Calculated properties

Formula & Space group & Theory & Result \\
\hline
Rb & Im-3m & DFT (r2SCAN) & unit cell volume (2 atoms) 189.8 Å³ \\
V2Ni & Cmmm & DFT (r2SCAN) & unit cell volume 366.0 Å³; number of formula units Z 10 \\
TaSiC2 & P3m1 & DFT (PBEsol) & unit cell volume 145.5 Å³; number of atoms in the cell 12 \\
Rb2LuGaCl6 & R-3 & optB88-vdW & unit cell volume (hexagonal axes) 925.7 Å³; number of atoms in the cell 30; volume per atom 30.86 Å³ \\
Zr2GeTe & R3m & DFT (r2SCAN) & unit cell volume (hexagonal axes, Z = 3) 272.2 Å³ \\
YbAg2Si2 & Fmmm & PET-OMat-S (machine-learned potential) & unit cell volume (Z = 4) 365.0 Å³ \\
ScTaAl3C4 & P-6m2 & DFT (PBE) & unit cell volume 207.9 Å³; number of formula units Z 2 \\
Cs4Rb2C32Te9 & Pmm2 & r²SCAN+rVV10 & unit cell volume (47 atoms) 979.5 Å³ \\
CaAg2Au9 & R-3m & DFT (r2SCAN) & unit cell volume (hexagonal axes) 712.4 Å³; number of atoms in the cell 36 \\
Na2S & P42/mnm & OFR2 & unit cell volume 162.7 Å³; number of formula units Z 2; volume per atom 27.12 Å³ \\
Sn3N4 & R-3m & DFT (r2SCAN) & unit cell volume (hexagonal axes) 276.1 Å³; number of formula units Z 3 \\
KLuSe2 & P-3m1 & PET-OMAD-S (machine-learned potential) & unit cell volume (4 atoms) 109.9 Å³ \\